Zn3InAlS6 [R3]; hybrid DFT (HSE06); cell volume per atom: 21.8 Å3/atom
orthorhombic CsBaBi [Pnma]; DFT (r2SCAN); cell volume per atom: 50.9 Å3/atom
InAl2N3 [I-4m2], -1.5% uniaxial strain along [110]; PET-MAD-S 1.6 (machine-learned potential); cell volume per atom: 11.9 Å3/atom
CeGdOs2P2O2 [P4mm]; DFT (r2SCAN); cell volume per atom: 16.2 Å3/atom